DFT results

We ran MACE-MPA-0 (machine-learned potential) on RbLiO (P63/mmc) and found that its unit cell volume is 95.28 Å³ and its number of atoms in the cell is 6.
We ran DFT-PBEsol on CdPbO3 (R-3) and found that its unit cell volume (hexagonal axes, Z = 6) is 418.4 Å³ and its volume per atom is 13.95 Å³.
We ran PET-OMat-S (machine-learned potential) on Fe2PI (P-6m2) and found that its volume of the unit cell is 68.58 Å³ and its number of atoms in the cell is 4.
When Ni3AuSn2Bi (P1) is calculated with HISS, the unit cell volume (7 atoms) is 122.9 Å³ and the volume per atom is 17.55 Å³.
We ran r2SCAN+SOC on SrCu5 (F-43m) and found that its cell volume (Z = 4) is 366.2 Å³.
We ran r2SCAN+D3(BJ) on SrZn (Cmcm) and found that its conventional cell volume is 244.3 Å³ and its number of atoms in the cell is 8.
We ran DFT-HSE06 on RbLaW2O8 (C2/m) and found that its volume of the unit cell is 707.0 Å³, its number of atoms in the cell is 48 and its volume per atom is 14.73 Å³.
We ran r2SCAN+U on CuCrTiO4 (C2221) and found that its cell volume (Z = 4) is 293.4 Å³ and its volume per atom is 10.48 Å³.
When La6AgAu3 (Amm2) is calculated with BEEF-vdW, the unit cell volume (Z = 2) is 598.6 Å³ and the volume per atom is 29.93 Å³.
When ThIn2F6 (P-62m) is calculated with DFT-r2SCAN, the volume of the unit cell is 155.5 Å³ and the number of formula units Z is 1.
We ran SevenNet-0 (machine-learned potential) on KV2Br6 (P-31m) and found that its unit cell volume is 293.0 Å³, its number of formula units Z is 1 and its volume per atom is 32.56 Å³.
We ran r2SCAN+D3(BJ) on AuAsS (Pca21) and found that its conventional cell volume (Z = 4) is 261.7 Å³.
When wurtzite CdTe is calculated with DFT-PBE, the cell volume V (Z = 2) is 146.5 Å³ and the volume per atom is 36.63 Å³.
We ran DFT-r2SCAN on CaZnF4 (I41/a) and found that its conventional cell volume (Z = 4) is 303.6 Å³.
We ran DFT-r2SCAN on MnSbO2I (P21/m) (remark: not the ground state) and found that its unit cell volume (Z = 2) is 217.9 Å³ and its volume per atom is 21.79 Å³.
We ran DFT-PBEsol on InGaAl6N8 (P3m1) and found that its unit-cell volume is 178.6 Å³ and its number of atoms in the cell is 16.
We ran DFT-r2SCAN on LiPd2Sn (Fm-3m) and found that its volume of the conventional unit cell (Z = 4) is 251.1 Å³ and its volume per atom is 15.69 Å³.
When KLi2Be3P3 (P-31m) is calculated with r2SCAN+rVV10, the unit cell volume (Z = 4) is 583.6 Å³.
We ran SOGGA11 on Ir5CoAl4 (P4/mmm) and found that its unit cell volume (Z = 1) is 135.7 Å³ and its volume per atom is 13.57 Å³.
We ran r2SCAN+D3(BJ) on C6H6N4O2 (P-1) and found that its unit-cell volume (Z = 2) is 323.2 Å³.
When FeV2O4 (Fd-3m) is calculated with DFT-r2SCAN, the unit cell volume (56 atoms) is 588.0 Å³.
When ScZrZn2 (Fm-3m) is calculated with r2SCAN+SOC, the cell volume is 293.8 Å³ and the number of atoms in the cell is 16.
When LaCdGe (P63mc) is calculated with DFT-r2SCAN, the cell volume V is 154.7 Å³, the number of formula units Z is 2 and the volume per atom is 25.79 Å³.
When LiLa4RhO8 (Cmmm) is calculated with DFT-r2SCAN, the cell volume is 410.5 Å³, the number of formula units Z is 2 and the volume per atom is 14.66 Å³.
When Al2BN3 (P3m1) is calculated with SCAN, the volume of the unit cell is 107.2 Å³, the number of atoms in the cell is 12 and the volume per atom is 8.937 Å³.
When Rb3CO3F (P63/m) is calculated with DFT-r2SCAN, the unit cell volume is 296.7 Å³, the number of formula units Z is 2 and the volume per atom is 18.54 Å³.
When HfTiCl6 (Fm-3m) is calculated with SevenNet-l3i5 (machine-learned potential), the cell volume (32 atoms) is 965.7 Å³.
We ran DFT-r2SCAN on NaZr6C3O6 (P-31m) and found that its unit cell volume (Z = 1) is 232.0 Å³ and its volume per atom is 14.50 Å³.
When Cr4Ga (I4/m) is calculated with DFT-PBEsol, the cell volume (10 atoms) is 116.3 Å³ and the volume per atom is 11.63 Å³.
When CaO (P63/mmc) is calculated with rigid-ion Morse (force field), the cell volume V is 67.04 Å³ and the number of formula units Z is 2.
We ran DFT-PBEsol on Cd4Se3Te (R-3m) and found that its unit cell volume (hexagonal axes) is 562.1 Å³ and its number of formula units Z is 3.
We ran DFT-PBE on BaSrRuO4 (I4mm) and found that its unit cell volume (14 atoms) is 204.7 Å³.